Computed values

GaSiO₃ [C2/c, #15] was studied in r2SCAN, where its bulk elastic modulus equals 58 GPa.

Within PBEsol, La2PtTe [R-3m] is found to have a bulk elastic modulus of 65 GPa.

Within r2SCAN, Pd₁₃Te₂ [P-1, #2] is found to have a bulk elastic modulus of 159 GPa.

Within r2SCAN, Pd₃InP [P1, #1] is found to have a bulk elastic modulus of 108 GPa.

Within r2SCAN, MgNiRh₂ [P4/mmm, #123] is found to have a bulk elastic modulus of 175 GPa.

Within r2SCAN, FeCoPd [P4mm] is found to have a bulk elastic modulus of 186 GPa.

Cd2BiSbO6 [R3] was studied in HSE06, where its bulk elastic modulus equals 120 GPa.

Hf2WPd [P4/mmm] was studied in r2SCAN, where its bulk elastic modulus equals 170 GPa.

SrMg2InGe [I4mm] was studied in r2SCAN, where its bulk elastic modulus equals 45 GPa.

Within r²SCAN+U, FeSb₃(PO₄)₆ [R3, #146] is found to have a bulk elastic modulus of 71 GPa.

MgMnGa2 [P4/mmm] was studied in r2SCAN, where its bulk elastic modulus equals 72 GPa.

Within r2SCAN, MnRh₃Al₂ [P-3m1, #164] is found to have a bulk elastic modulus of 202 GPa.